Simulation summary

FeRu3P4 in C2 by HSE -> cell volume V 209.4 Å³, number of formula units Z 2
α-tin by GGA-PBE -> cell volume V (8 atoms) 294.7 Å³, volume per atom 36.83 Å³
Mg2SiGeO6 in Cm by GGA-PBEsol -> cell volume V 209.6 Å³, number of formula units Z 2
PtAgCu2 in I4/mmm by r²SCAN -> cell volume V 110.6 Å³, number of formula units Z 2, volume per atom 13.82 Å³
Al4B3N6P in R3m by r²SCAN -> cell volume V (hexagonal axes, 42 atoms) 395.7 Å³
rocksalt scandium monosulfide in Fm-3m by PBE+SOC -> cell volume V 142.5 Å³, number of formula units Z 4
Cs7Cd3Br13 in I4/mcm by r2SCAN+rVV10 -> cell volume V 3530 Å³, number of formula units Z 4, volume per atom 38.37 Å³
CePrO2Te in I4mm by r²SCAN -> cell volume V 217.5 Å³, number of formula units Z 2, volume per atom 21.75 Å³
TaPt6Ni2 in C2/m by MACE-MPA-0 (machine-learned potential) -> cell volume V 266.6 Å³, number of formula units Z 2
TiIn2Sn in Pmn2_1 by r²SCAN -> cell volume V 1080 Å³, number of atoms in the cell 48
W4AlS8 in F-43m by GGA-PBEsol -> cell volume V 902.9 Å³, number of atoms in the cell 52
SnSiF in C2/m by r2SCAN+rVV10 -> cell volume V 3040 Å³, number of formula units Z 48
SbBr2F in Cm by optB86b-vdW -> cell volume V (Z = 2) 224.3 Å³
cesium pentafluorotellurate(IV) in Pnma by r2SCAN+rVV10 -> cell volume V 527.8 Å³, number of formula units Z 4
PtAu in P6_3/mmc by r²SCAN -> cell volume V (Z = 2) 65.36 Å³
YCO3F in P-62m by SevenNet-0 (machine-learned potential) -> cell volume V (Z = 3) 200.5 Å³
Cu2TiTe3 in C2/m by r²SCAN -> cell volume V (24 atoms) 569.0 Å³, volume per atom 23.71 Å³
WMo3O8 in P1 by r²SCAN -> cell volume V 131.9 Å³, number of formula units Z 1
Hf2TaS5Se in Cm by PBE+D3(BJ) -> cell volume V (Z = 2) 375.2 Å³
Rh3Si4 in Pnma by r²SCAN -> cell volume V (Z = 4) 397.0 Å³
Pb3CdTeSe3 in P4mm by r²SCAN -> cell volume V (Z = 1) 235.6 Å³, volume per atom 29.45 Å³
Ta3Nb2Fe in Cmmm by MACE-MPA-0 (machine-learned potential) -> cell volume V (12 atoms) 204.6 Å³, volume per atom 17.05 Å³
Hg2SnBi5 in Cm by DFT-LDA (remark: doubtful: it relaxed to a cell whose proportions differ from the given one's by over 8%) -> cell volume V (16 atoms) 445.7 Å³
InGaB2Sb4 in Amm2 by HISS -> cell volume V (16 atoms) 383.3 Å³
K2NaSbO4 in I-4 by GGA-PBEsol -> cell volume V (16 atoms) 292.8 Å³
Mn3Co4Ga in R-3m by r²SCAN -> cell volume V (hexagonal axes, Z = 3) 282.0 Å³
AgGaI4 in P2_1/c by r2SCAN+rVV10 -> cell volume V (Z = 4) 873.4 Å³
TaNbC2 in P-6 by GGA-PBEsol -> cell volume V 143.2 Å³, number of formula units Z 3, volume per atom 11.93 Å³
AgNiCoF6 in Cccm by r2SCAN+U -> cell volume V 471.2 Å³, number of atoms in the cell 36
Ba2Cu3O5 in P-62m by r²SCAN -> cell volume V (Z = 2) 330.6 Å³
Ce4Ni3Pt in Pmm2 by r²SCAN -> cell volume V 173.6 Å³, number of atoms in the cell 8
Li2(N3)Cl in Ibam by GGA-PBE -> cell volume V (Z = 4) 391.4 Å³